{"formula": "Co₂Ge₃", "sg": "#15", "xc": "r2SCAN", "ΔE_hull [meV atom⁻¹]": 99, "crystal binding energy relative to isolated atoms [eV per atom]": 4.20, "DOS at the Fermi level [per eV per atom]": 0.34, "Sommerfeld constant without mass enhancement [mJ/(mol K²)]": 4.05, "volumetric mass density [g/cm3]": 7.61}
{"formula": "TiAl₁₄", "sg": "#136", "xc": "r2SCAN", "ΔE_hull [meV atom⁻¹]": 103, "crystal binding energy relative to isolated atoms [eV per atom]": 3.68, "DOS at the Fermi level [per eV per atom]": 0.39, "Sommerfeld constant without mass enhancement [mJ/(mol K²)]": 13.8, "volumetric mass density [g/cm3]": 2.90}
{"formula": "Pd₆Ag₅As", "sg": "#71", "xc": "r2SCAN", "ΔE_hull [meV atom⁻¹]": 1, "crystal binding energy relative to isolated atoms [eV per atom]": 3.66, "DOS at the Fermi level [per eV per atom]": 0.27, "Sommerfeld constant without mass enhancement [mJ/(mol K²)]": 7.6, "volumetric mass density [g/cm3]": 10.86}
{"formula": "Y₂MgRu₂", "sg": "#127", "xc": "r2SCAN", "ΔE_hull [meV atom⁻¹]": 68, "crystal binding energy relative to isolated atoms [eV per atom]": 4.72, "DOS at the Fermi level [per eV per atom]": 0.71, "Sommerfeld constant without mass enhancement [mJ/(mol K²)]": 8.35, "volumetric mass density [g/cm3]": 6.37}
{"formula": "Fe₄RhPt", "sg": "#216", "xc": "r2SCAN", "ΔE_hull [meV atom⁻¹]": 135, "crystal binding energy relative to isolated atoms [eV per atom]": 5.05, "DOS at the Fermi level [per eV per atom]": 0.48, "Sommerfeld constant without mass enhancement [mJ/(mol K²)]": 6.72, "volumetric mass density [g/cm3]": 11.27, "formation energy per atom including spin-orbit coupling [eV per atom]": -0.084}
{"formula": "ScMn2Co9", "sg": "R-3m", "xc": "r2SCAN", "ΔE_hull [meV atom⁻¹]": 57, "crystal binding energy relative to isolated atoms [eV per atom]": 4.52, "DOS at the Fermi level [per eV per atom]": 0.84, "Sommerfeld constant without mass enhancement [mJ/(mol K²)]": 23.8, "volumetric mass density [g/cm3]": 7.55}
{"formula": "Nb₅B₂P", "sg": "#140", "xc": "r2SCAN", "ΔE_hull [meV atom⁻¹]": 0.0, "crystal binding energy relative to isolated atoms [eV per atom]": 6.84, "DOS at the Fermi level [per eV per atom]": 0.21, "Sommerfeld constant without mass enhancement [mJ/(mol K²)]": 4.00, "volumetric mass density [g/cm3]": 7.74}
{"formula": "YTi2Pd9", "sg": "P4/mmm", "xc": "r2SCAN", "ΔE_hull [meV atom⁻¹]": 0.0, "crystal binding energy relative to isolated atoms [eV per atom]": 4.94, "DOS at the Fermi level [per eV per atom]": 0.14, "Sommerfeld constant without mass enhancement [mJ/(mol K²)]": 4.1, "volumetric mass density [g/cm3]": 10.18}
{"formula": "Fe₄Ru₈GaSi₃", "sg": "#166", "xc": "r2SCAN", "ΔE_hull [meV atom⁻¹]": 0.0, "crystal binding energy relative to isolated atoms [eV per atom]": 5.77, "DOS at the Fermi level [per eV per atom]": 0.64, "Sommerfeld constant without mass enhancement [mJ/(mol K²)]": 24.3, "volumetric mass density [g/cm3]": 9.63}
{"formula": "CrRu₆Al₅", "sg": "#65", "xc": "r2SCAN", "ΔE_hull [meV atom⁻¹]": 2, "crystal binding energy relative to isolated atoms [eV per atom]": 5.54, "DOS at the Fermi level [per eV per atom]": 0.55, "Sommerfeld constant without mass enhancement [mJ/(mol K²)]": 15.6, "volumetric mass density [g/cm3]": 8.35}
{"formula": "Ba₂La₃Sn₄", "sg": "#14", "xc": "r2SCAN", "ΔE_hull [meV atom⁻¹]": 0.0, "crystal binding energy relative to isolated atoms [eV per atom]": 4.11, "DOS at the Fermi level [per eV per atom]": 0.25, "Sommerfeld constant without mass enhancement [mJ/(mol K²)]": 5.31, "volumetric mass density [g/cm3]": 5.89, "formation energy per atom including spin-orbit coupling [eV per atom]": -0.901}
{"formula": "MnNi₂Cu", "sg": "#119", "xc": "r2SCAN", "ΔE_hull [meV atom⁻¹]": 77, "crystal binding energy relative to isolated atoms [eV per atom]": 4.21, "DOS at the Fermi level [per eV per atom]": 0.83, "Sommerfeld constant without mass enhancement [mJ/(mol K²)]": 7.84, "volumetric mass density [g/cm3]": 8.57}
{"formula": "Zr₆ZnBi₂", "sg": "#189", "xc": "r2SCAN", "ΔE_hull [meV atom⁻¹]": 0.0, "crystal binding energy relative to isolated atoms [eV per atom]": 4.88, "DOS at the Fermi level [per eV per atom]": 0.46, "Sommerfeld constant without mass enhancement [mJ/(mol K²)]": 9.90, "volumetric mass density [g/cm3]": 8.36, "formation energy per atom including spin-orbit coupling [eV per atom]": -0.392}
{"formula": "Ca4InGeN2", "sg": "Amm2", "xc": "r2SCAN", "ΔE_hull [meV atom⁻¹]": 60, "crystal binding energy relative to isolated atoms [eV per atom]": 3.84, "DOS at the Fermi level [per eV per atom]": 0.21, "Sommerfeld constant without mass enhancement [mJ/(mol K²)]": 4.00, "volumetric mass density [g/cm3]": 3.77}
{"formula": "Ta₃V₃Ir₂", "sg": "#155", "xc": "r2SCAN", "ΔE_hull [meV atom⁻¹]": 26, "crystal binding energy relative to isolated atoms [eV per atom]": 7.04, "DOS at the Fermi level [per eV per atom]": 0.43, "Sommerfeld constant without mass enhancement [mJ/(mol K²)]": 8.16, "volumetric mass density [g/cm3]": 14.68, "formation energy per atom including spin-orbit coupling [eV per atom]": -0.546}
{"formula": "Ba₆Rh₂As", "sg": "#12", "xc": "r2SCAN+rVV10", "ΔE_hull [meV atom⁻¹]": 29, "crystal binding energy relative to isolated atoms [eV per atom]": 3.61, "DOS at the Fermi level [per eV per atom]": 0.49, "Sommerfeld constant without mass enhancement [mJ/(mol K²)]": 10.35, "volumetric mass density [g/cm3]": 5.50}